Computed values

- ScV₂MoC₃H (R3m, #160): r2SCAN ρ_ph(300 K) along the best-conducting direction (r2SCAN) 80.65 μΩ cm, maximum-to-minimum directional resistivity ratio from the r²SCAN functional 1.25, phonon contribution to the resistivity at 77 K (Ziman formula, r2SCAN meta-GGA) 6.13 μΩ cm, r2SCAN phonon-limited TCR at room temperature 0.494 % per K, electron transport lifetime τ_tr at room temperature (Drude model, r2SCAN) 7.8 fs, plasma energy ħω_p (r2SCAN) 2.70 eV
- NiPd3Si4 (P21/m): r2SCAN ρ_ph(300 K) along the best-conducting direction (r2SCAN) 13.80 μΩ cm
- AlC₂Nb₃ (P6₃/mmc, #194): r2SCAN ρ_ph(300 K) along the best-conducting direction (r2SCAN) 50.24 μΩ cm
- β-brass (CuZn) (Pm3̄m, #221): r2SCAN ρ_ph(300 K) along the best-conducting direction (r2SCAN) 3.93 μΩ cm, maximum-to-minimum directional resistivity ratio from the r²SCAN functional 1.00, phonon contribution to the resistivity at 77 K (Ziman formula, r2SCAN meta-GGA) 0.73 μΩ cm, r2SCAN phonon-limited TCR at room temperature 0.352 % per K, electron transport lifetime τ_tr at room temperature (Drude model, r2SCAN) 12.8 fs, plasma energy ħω_p (r2SCAN) 9.87 eV
- Ir₈Lu₃MgSc₄ (P4/mmm, #123): r2SCAN ρ_ph(300 K) along the best-conducting direction (r2SCAN) 2.56 μΩ cm
- NaCl-type NdSb: r2SCAN ρ_ph(300 K) along the best-conducting direction (r2SCAN) 27.40 μΩ cm